Computed values

r2SCAN0 gives two-layer pseudowollastonite (calcium metasilicate) a magnetic moment of 0.00 μB per formula unit. r2SCAN+rVV10 gives Rb9I7 [Fm-3m] a magnetic moment of 0.00 μB per formula unit. AM05 gives TaTi5C4 [P3m1] a magnetic moment of 0.39 μB per formula unit. HSE06 gives the samarium gallium oxide Sm3GaO6 [Cmc21] (remark: 4f moments left out) a magnetic moment of 0.00 μB per formula unit.